First-principles data

EAM (force field) run on hexagonal AgTiAl2 in P-6m2 (remark: doubtful: it relaxed to a cell whose proportions differ from the given one's by over 8%) finished: conventional cell volume (Z = 1) = 69.40 Å³
r2SCAN run on Li2CaO in P3m1 finished: conventional cell volume (Z = 4) = 301.4 Å³
PBEsol run on matlockite-type BaFBr in P4/nmm finished: conventional cell volume (Z = 2) = 146.5 Å³, volume per atom = 24.42 Å³
r2SCAN run on cubic Sn2ClF3 in P213 finished: conventional cell volume = 479.5 Å³, number of atoms in the cell = 24
r²SCAN+rVV10 run on orthorhombic MgHg2Se3 in Imm2 finished: conventional cell volume = 335.3 Å³, number of formula units Z = 2
HSE06 run on monoclinic HgBF4 in C2/m finished: conventional cell volume (24 atoms) = 374.2 Å³
GFN1-xTB (tight binding) run on rhombohedral WSSe in R3m finished: conventional cell volume (hexagonal axes) = 321.1 Å³, number of atoms in the cell = 18
r2SCAN run on orthorhombic Hf7Si in Fmmm finished: conventional cell volume = 4030 Å³, number of atoms in the cell = 192
HSE06 run on Ga3SbS3 in Cm finished: conventional cell volume (Z = 2) = 356.7 Å³
PBE run on trigonal PbGeSi6 in P3m1 finished: conventional cell volume (Z = 1) = 183.5 Å³
r2SCAN run on orthorhombic AlCoRhNi in Pmmm (remark: doubtful) finished: conventional cell volume (Z = 1) = 49.16 Å³
r2SCAN run on tetragonal Ti2Si in I4/mcm finished: conventional cell volume = 185.0 Å³, number of formula units Z = 4
r2SCAN run on TiTaC2 in R-3m finished: conventional cell volume (hexagonal axes, 12 atoms) = 127.7 Å³
HSE06 run on orthorhombic NbMo4Si in Amm2 finished: conventional cell volume (12 atoms) = 182.6 Å³
r2SCAN run on Cu6Si in R-3m finished: conventional cell volume (hexagonal axes) = 243.2 Å³, number of formula units Z = 3
SevenNet-0 (machine-learned potential) run on In2AlAs2Sb in P3m1 finished: conventional cell volume (Z = 1) = 177.7 Å³, volume per atom = 29.61 Å³